Calculated properties

* F6 Rb2 S1 (Fm-3m): r²SCAN + spin-orbit coupling valence-band spin splitting Δ$_v$ 0.00 meV, valence-band spin-splitting coefficient α 0.00 eV Å, conduction-band spin splitting 0.00 meV, linear spin-splitting coefficient of the conduction band 0.00 eV Å
* K2CeUN4 (P2/m): r²SCAN + spin-orbit coupling valence-band spin splitting Δ$_v$ 0.00 meV, valence-band spin-splitting coefficient α 0.00 eV Å, conduction-band spin splitting 0.00 meV, linear spin-splitting coefficient of the conduction band 0.00 eV Å
* N2 Sn1 Sr1 (I-42d): r²SCAN + spin-orbit coupling valence-band spin splitting Δ$_v$ 0.00 meV, conduction-band spin splitting 0.00 meV
* Li4 Sb2 Sr1 (R-3m): r²SCAN + spin-orbit coupling valence-band spin splitting Δ$_v$ 0.00 meV, valence-band spin-splitting coefficient α 0.00 eV Å, conduction-band spin splitting 0.00 meV, linear spin-splitting coefficient of the conduction band 0.00 eV Å
* N2 O1 Ti2 (P1): r²SCAN + spin-orbit coupling valence-band spin splitting Δ$_v$ 8 meV, conduction-band spin splitting 0.00 meV
* Ag5 Cl2 F3 (C2/m): r²SCAN + spin-orbit coupling valence-band spin splitting Δ$_v$ 0.00 meV, valence-band spin-splitting coefficient α 0.00 eV Å, conduction-band spin splitting 0.00 meV, linear spin-splitting coefficient of the conduction band 0.00 eV Å
* H5 Lu1 Os1 (Cmcm): r²SCAN + spin-orbit coupling valence-band spin splitting Δ$_v$ 0.00 meV, valence-band spin-splitting coefficient α 0.00 eV Å, conduction-band spin splitting 0.00 meV, linear spin-splitting coefficient of the conduction band 0.00 eV Å
* As1 F6 K1 Rb2 (Fm-3m): r²SCAN + spin-orbit coupling valence-band spin splitting Δ$_v$ 0.00 meV, valence-band spin-splitting coefficient α 0.00 eV Å, conduction-band spin splitting 0.00 meV, linear spin-splitting coefficient of the conduction band 0.00 eV Å
* Al1 As2 Li1 Na2 (Cmce): r²SCAN + spin-orbit coupling valence-band spin splitting Δ$_v$ 0.00 meV, valence-band spin-splitting coefficient α 0.00 eV Å, conduction-band spin splitting 0.00 meV, linear spin-splitting coefficient of the conduction band 0.00 eV Å
* C$_{26}$H$_{30}$N$_4$O$_9$ (C2): r²SCAN + spin-orbit coupling valence-band spin splitting Δ$_v$ 1 meV, conduction-band spin splitting 0.00 meV
* O8 Rb1 Te2 Y1 (C2/c): r²SCAN + spin-orbit coupling valence-band spin splitting Δ$_v$ 0.00 meV, valence-band spin-splitting coefficient α 0.00 eV Å, conduction-band spin splitting 0.00 meV, linear spin-splitting coefficient of the conduction band 0.00 eV Å